Calculated properties

When Sr₃La(CN₂)₂F₅ [Cm] is calculated with r²SCAN (remark: signs depend on the cell's orientation), the ionic contribution to the Pockels coefficient r31 is -4.46 pm/V, the ionic contribution to the Pockels coefficient r42 is -1.34 pm/V, the ionic contribution to the Pockels coefficient r62 is 2.54 pm/V, the ionic contribution to the Pockels coefficient r51 is -1.12 pm/V, the ionic contribution to the Pockels coefficient r23 is -0.73 pm/V and the ionic contribution to the Pockels coefficient r21 is 1.73 pm/V.